DFT results

r²SCAN with HSE06 band edges gives the a-ZrO$_2$–Ti$_3$Al interface (remark: a learned potential made the glass; doubtful) a hole barrier height of 4.167 eV.
r²SCAN with HSE06 band edges predicts that crystalline V on amorphous Al2O3 with 7 O/nm² between them (remark: a learned potential made the glass; doubtful) has a hole barrier height of 4.742 eV.
r²SCAN with HSE06 band edges gives largely disordered Cu3Lu on amorphous ZrO2 with 7 O/nm² between them (remark: a learned potential made the glass; doubtful) a hole barrier height of 4.053 eV.
r²SCAN+rVV10 with HSE06 band edges gives Fddd TiSi2(001) on Fm-3m PbF2(111) (remark: this method failed a lab check: a barrier's change between two metals on one substrate) a hole barrier height of 4.23 eV.
r²SCAN with HSE06 band edges predicts that the a-Al$_2$O$_3$–Pt$_3$Mn interface (remark: a learned potential made the glass; doubtful) has a hole barrier height of 3.19 eV.
r²SCAN with HSE06 band edges gives Tl3Cu on amorphous HfO2 (remark: a learned potential made the glass; doubtful) a hole barrier height of 4.056 eV.
r²SCAN with hybrid band edges gives the a-Hf$_{0.8}$Sc$_{0.2}$O$_{1.9}$/GaN interface (remark: a learned potential made the glass) a hole barrier height of 1.203 eV.
r²SCAN with hybrid band edges predicts that the a-Sr$_2$Y$_2$O$_5$/4H-SiC interface (remark: a learned potential made the glass) has a hole barrier height of 2.113 eV.
r²SCAN with hybrid band edges gives the a-Sc$_{0.6}$B$_{0.4}$O$_{1.5}$/GaN interface (remark: a learned potential made the glass) a hole barrier height of 0.981 eV.
r²SCAN with HSE06 band edges gives the a-HfSiO$_4$–crystalline Zr$_3$MoN$_4$ interface, interfacial oxygen 7 nm⁻² (remark: a learned potential made the glass; doubtful) a hole barrier height of 3.948 eV.
r²SCAN with HSE06 band edges predicts that the a-ZrO$_2$–crystalline Ag$_3$Ti interface, interfacial oxygen 4.5 nm⁻² (remark: a learned potential made the glass; doubtful) has a hole barrier height of 3.655 eV.
r²SCAN with hybrid band edges gives the a-Hf$_{0.8}$Nb$_{0.2}$O$_{2.1}$/4H-SiC interface (remark: a learned potential made the glass) a hole barrier height of 2.27 eV.
r²SCAN with HSE06 band edges predicts that the a-Al$_2$O$_3$–Nb$_3$Si interface (remark: a learned potential made the glass; doubtful) has a hole barrier height of 4.395 eV.
r²SCAN with HSE06 band edges gives the a-Al$_2$O$_3$–largely disordered La$_3$Mo interface (remark: a learned potential made the glass; doubtful) a hole barrier height of 5.104 eV.
r²SCAN+rVV10 with HSE06 band edges predicts that the PbI$_2$ monolayer/ZrC(100) interface (remark: this method failed a lab check: a barrier's change between two contacts, against spectra) has a hole barrier height of 2.925 eV.
r²SCAN with HSE06 band edges gives the a-HfO$_2$–largely disordered LuRu interface (remark: a learned potential made the glass; doubtful) a hole barrier height of 4.421 eV.
r²SCAN with HSE06 band edges gives the a-SiO$_2$–Ru$_3$Re interface (remark: a learned potential made the glass; doubtful) a hole barrier height of 4.921 eV.
r²SCAN with HSE06 band edges gives the a-HfSiO$_4$–Rh$_3$Nb interface (remark: a learned potential made the glass; doubtful) a hole barrier height of 4.258 eV.
r²SCAN with hybrid band edges gives amorphous Be2La2O5 on GaN (remark: a learned potential made the glass) a hole barrier height of 0.887 eV.
r²SCAN with HSE06 band edges gives the a-ZrO$_2$–crystalline Mo$_3$ZrN$_4$ interface (remark: a learned potential made the glass; doubtful) a hole barrier height of 4.275 eV.
r²SCAN with HSE06 band edges gives the a-Al$_2$O$_3$–Re$_3$Zr interface (remark: a learned potential made the glass; doubtful) a hole barrier height of 4.48 eV.
r²SCAN with HSE06 band edges predicts that the a-Al$_2$O$_3$–Sc$_3$Mo interface (remark: a learned potential made the glass; doubtful) has a hole barrier height of 4.925 eV.
r²SCAN with hybrid band edges gives the a-La$_{0.9}$Si$_{0.1}$O$_{1.55}$/GaN interface (remark: a learned potential made the glass) a hole barrier height of 0.214 eV.
r²SCAN with HSE06 band edges gives the a-HfO$_2$–largely disordered Ir$_3$La interface, interfacial oxygen 4.5 nm⁻² (remark: a learned potential made the glass; doubtful) a hole barrier height of 3.57 eV.